crystal  space group  case  theory  remark  result  measured
BaNi5Sn2  No. 71  -  r2SCAN  -  electronic density of states at the Fermi level N(EF) 0.93 per eV per atom  -
Fe2VTe3  No. 11  -  r2SCAN+rVV10  -  occupation n_3d per Fe atom 6.6; DOS-weighted average of E − EF over occupied Fe 3d states -3.26 eV; occupation n_3d per V atom 3.9; DOS-weighted average of E − EF over occupied V 3d states -1.88 eV; occupation n_5s per Te atom 1.8; DOS-weighted average of E − EF over occupied Te 5s states -11.73 eV  -
monoclinic HfO2  No. 14  titanium–nitrogen defect pair (Ti(Hf)–N(i))  HSE06  Ti_Hf–N_i can rearrange into a lower defect; N_i can rearrange into a lower defect  binding energy Eb for (Ti(Hf)-N(i))^{+3} from Ti(Hf)^{0} + N(i)^{+3} (isolated defects minus complex) 1.10 eV; binding energy Eb for (Ti(Hf)-N(i))^{+2} from Ti(Hf)^{0} + N(i)^{+2} (isolated defects minus complex) 0.53 eV; binding energy Eb for (Ti(Hf)-N(i))^{+1} from Ti(Hf)^{0} + N(i)^{+1} (isolated defects minus complex) 0.64 eV; binding energy Eb for (Ti(Hf)-N(i))^{-1} from Ti(Hf)^{0} + N(i)^{-1} (isolated defects minus complex) 0.39 eV  -
MoFe3B4  Pm  -  PBEsol+DMFT  -  maximum dynamically screened moment of a d shell in the paramagnetic state 1.238 μ_B; largest instantaneous d-shell magnetic moment 2.064 μ_B; mass enhancement factor 2.658  -
jervisite (NaScSi2O6)  -  -  r2SCAN  -  K/μ 1.74; longitudinal speed of sound 7.85 km s⁻¹; shear-wave speed cs 4.48 km s⁻¹; average acoustic velocity 4.98 km s⁻¹; Debye characteristic temperature 659 K; glass limit of κ_lat 1.8 W/mK  -
Pnma Ca2SiO4 (110)/Pna21 MgGeN2 (100), lattice match 3  -  -  r2SCAN+rVV10  -  W_sep 1.42 J/m^2; shortest nearest-neighbour distance across the interface 1.81 Å; interface dipole potential step ΔV -3.73 eV  -
KPdPu2Se4  Cmcm  -  r2SCAN+rVV10  -  density of states at the Fermi energy including spin-orbit interaction 0.89 per eV per atom  -
Mo3Rh  No. 225  -  MS2  -  mean density of states in a window of roughly ±0.2 eV centred on EF 1.869 states/eV per atom; average electron speed at the Fermi level 2.545 10⁵ m/s  -
LaRhZnSi2  No. 119  -  r2SCAN  -  La-5d N(EF) per eV per La atom 0.59; La-4f N(EF) per eV per La atom 0.080; Rh-4d N(EF) per eV per Rh atom 0.62; Zn-3d N(EF) per eV per Zn atom 0.021; Si-3p N(EF) per eV per Si atom 0.31  -
HgTe  F-43m  -  HSE06+D3  -  formation energy -0.2 eV atom⁻¹  formation enthalpy -7.6 kcal/mol (298 K)
Cs2CuMnI6  No. 139  -  r2SCAN+U+rVV10  -  Cu quadrupolar coupling constant CQ (absolute value) 26.5 MHz; highest ν_NQR(Cu) 13.3 MHz; Vzz(Mn) -5.68 ×10²¹ V/m²; electric field gradient asymmetry η at the manganese nucleus 0.00; Mn quadrupolar coupling constant CQ (absolute value) 45.3 MHz; highest ν_NQR(Mn) 13.6 MHz  -
Y2Ti2GeSi  No. 99  -  r2SCAN  -  electronic density of states at the Fermi level N(EF) 0.30 per eV per atom  -